With r2SCAN meta-GGA, we obtain for K3(B12H12)Cl in R-3m a calculated band gap of 5.7 eV.
With r2SCAN+SOC, we obtain for Ba6TeSe5 in C2/m a valence split off energy of 0.52 eV, a valence spin splitting of 0.00 meV, a valence spin splitting coefficient α of 0.00 eV Å, a conduction spin splitting of 0.00 meV and a conduction spin splitting coefficient α of 0.00 eV Å.
With r2SCAN meta-GGA, we obtain for EuAgMo2O8 in I-4 an electron density of states mass of 11 m_e, an effective density of conduction states at 300 K of 8.8e+20 per cm³, a distance to the next conduction band of its spin of 2.56 eV, a distance to the conduction bottom of the other spin of 2.62 eV, a hole mass of 11 m_e and a hole density of states mass of 12 m_e.
With HSE06 hybrid DFT, we obtain for the (001) surface of Zr5S2 in C2/c (15.9 Å film) (remark: doubtful: it includes the strain energy of another functional's geometry) a surface energy of 1.7 J/m2.